First-principles data

Formula & Functional & Remark & Φ_m of the separated electrode [eV] & Work of separation W_sep without relaxation [J m⁻²] \\
\hline
Mo3Ir on amorphous ZrO2 & r2SCAN meta-GGA & a learned potential made the glass & 4.11 & 2.74 \\